crystal  space group  functional  result
orthorhombic CsNaPtAs2  Cmcm, no. 63  r2SCAN+rVV10  volume of the unit cell (20 atoms) 532.2 Å³
TiPdGe  P-62m  hybrid DFT (HSE06)  volume of the unit cell 138.8 Å³; number of formula units Z 3; volume per atom 15.42 Å³
hexagonal Cs3AuTe  P63/mmc, no. 194  PET-OMat-S (machine-learned potential)  volume of the unit cell 674.9 Å³; number of formula units Z 2; volume per atom 67.49 Å³
tetragonal IrCo2Pd2  P4/n, no. 85  DFT-PBEsol  conventional cell volume 257.5 Å³; number of atoms in the cell 20
diamond cubic Sn  -  vdW-DF2  unit cell volume (8 atoms) 332.1 Å³
trigonal In2ZrF6  P-3m1, no. 164  vdW-DF3-opt2  unit cell volume (Z = 1) 158.7 Å³; volume per atom 17.64 Å³
Fe2RhAl3  P4/mmm  DFT (r2SCAN)  unit-cell volume 76.92 Å³; number of formula units Z 1; volume per atom 12.82 Å³
tetragonal ScGaN2  P4/mmm, no. 123  DFT (LDA)  conventional cell volume 41.05 Å³; number of formula units Z 1